[DFT-r2SCAN] Ta2V3Ge in P6_3/mmc: compression modulus = 199 GPa
[r2SCAN with HSE06 band edges] ScSb on 4H-SiC(0001) (remark: this method failed its lab check): Schottky barrier to the conduction band = 1.24 eV, Schottky barrier to the valence band = 1.90 eV
[r2SCAN+rVV10] Cs6BrF5 in C2/m: ΔE_hull = 53 meV atom⁻¹, atomisation energy per atom = 3.60 eV/atom, theoretical density = 4.56 g/cm3
[DFT-r2SCAN] BeSnN2 in Pna21, at 300 K: cutoff frequency for 50% of the phonon heat transport = 73 cm^-1, cutoff frequency for 90% of the phonon heat transport = 164 cm^-1
[r2SCAN with HSE06 band edges] In3GaO6 in R-3, O_i: number of singly occupied orbitals in the +1 charge state = 1, number of singly occupied orbitals in the 0 charge state = 0.00, number of singly occupied orbitals in the -2 charge state = 0.00
[r2SCANh] Ge24PN31 in R3m: theoretical band-gap energy = 2.32 eV
[r2SCAN+U] CuMg30NiO32 in P4/mmm: E_f = -2.91 eV/atom
[DFT-r2SCAN] Ba2(BO3)Cl in P-3m1: atomic volume = 20.0 A^3/atom
[r2SCAN+rVV10] Ni3S2(21-31) grown on Si2N2O(110) (remark: this method failed a lab check: work of separation): work of separation = 0.70 J/m2
[r2SCAN+rVV10] CdI2-type GeI2 in P-3m1: CBM effective mass = 0.35 m0
[LC-ωPBE] Ti2RuNiBi2 in I-42d: theoretical band-gap energy = 4.43 eV
[r2SCAN+rVV10] non-crystalline Zn0.46Sn0.23Ge0.17W0.14O1.68 (remark: a learned potential made the glass): minimum thermal conductivity at 300 K (Cahill-Pohl model) = 0.85 W/m-K, high-temperature k_min from the Cahill model = 0.94 W/m-K, longitudinal wave velocity = 4.62 km s⁻¹, transverse elastic wave velocity = 2.32 km s⁻¹